C6H6 in Pbca (+1.5% biaxial strain in the (010) plane) was studied in r2SCAN+rVV10, where its average electron effective mass equals 1.67 m_e.

beta-Ga₂Se₃ (uniaxial strain ε = -1% along [001]) was studied in GGA-PBEsol, where its average electron effective mass equals 0.13 m_e.

Within r²SCAN, K3Ca2RuO6 in C2/m is found to have an average electron effective mass of 11.00 m_e.

cesium sodium europium bromide (Cs₂NaEuBr₆) in Fm3̄m was studied in r2SCAN+rVV10, where its average electron effective mass equals 21.00 m_e.

GaBN₂ in P3m1 was studied in MVS, where its average electron effective mass equals 0.37 m_e.

Within r²SCAN, sodium palladium hydride (Na₃PdH₅) in P4/mbm is found to have an average electron effective mass of 0.62 m_e.

C₆H₄Br₂O₂S in Cc was studied in r2SCAN+rVV10, where its average electron effective mass equals 1.60 m_e.

Within r2SCAN+U, cadmium cobalt oxide (CdCo₄O₈) in C2/m is found to have an average electron effective mass of 6.20 m_e.